First-principles data

Crystal & Space group & Functional & Result \\
\hline
Ni3As4O6F6 & I-43m & PBE+U & volume of the unit cell 520.2 Å³; number of formula units Z 2 \\
Mg2CuInS4 (magnesium copper indium sulfide) & I-42m, no. 121 & DFT (PBEsol) & volume of the unit cell (Z = 2) 346.4 Å³ \\
Te2AsPS & C2/m, no. 12 & HSE06+D3(BJ) & volume of the unit cell (Z = 4) 452.2 Å³; volume per atom 22.61 Å³ \\
Hf2PtGe (hafnium platinum germanide) & P2_1/m, no. 11 & hybrid DFT (HSE06) & volume of the unit cell (Z = 2) 151.8 Å³ \\
TiFeP (titanium iron phosphide) & Pnma, no. 62 & DFT (r2SCAN) & volume of the unit cell (12 atoms) 151.0 Å³; volume per atom 12.58 Å³ \\
In5GaP6 & P31m & DFT (PBE) & volume of the unit cell 304.4 Å³; number of atoms in the cell 12; volume per atom 25.37 Å³ \\
Ga5AlAs6 (gallium aluminum arsenide) & R3, no. 146 & PET-MAD-S 1.6 (machine-learned potential) & volume of the unit cell (hexagonal axes, Z = 3) 822.6 Å³ \\
V8Ni intermetallic & I4/mmm, no. 139 & DFT (r2SCAN) & volume of the unit cell (Z = 2) 231.8 Å³ \\
CaZnGe2O6 & R-3 & WC & volume of the unit cell (hexagonal axes, 30 atoms) 377.9 Å³ \\
NiAl2Cu5 intermetallic & Pmmm, no. 47 & SG4 & volume of the unit cell 95.58 Å³; number of formula units Z 1; volume per atom 11.95 Å³ \\
KC9 & C2/m & r²SCAN+rVV10 & volume of the unit cell (40 atoms) 505.6 Å³ \\
Be2CdZnS4 (beryllium cadmium zinc sulfide) & P3m1, no. 156 & DFT (r2SCAN) & volume of the unit cell 145.8 Å³; number of atoms in the cell 8 \\
Bi2TeS & R3m & DFT (PBEsol) & volume of the unit cell (hexagonal axes) 331.0 Å³; number of formula units Z 3 \\
LiH4WNS4 & I-4, no. 82 & MACE-MPA-0+D3(BJ) (machine-learned potential) & volume of the unit cell (22 atoms) 372.8 Å³ \\
Y2Pd8GaAl & Cmmm & PET-OMat-S (machine-learned potential) & volume of the unit cell (24 atoms) 426.4 Å³; volume per atom 17.77 Å³ \\
Ni6BiSb & Cmmm & MACE-MPA-0 (machine-learned potential) & volume of the unit cell (16 atoms) 213.6 Å³ \\